SrThV$_{2}$O$_{6}$ [P2$_{1}$/m] was studied in r2SCAN+U, where its unit cell volume equals 241.8 Å³ and its number of atoms in the cell equals 20.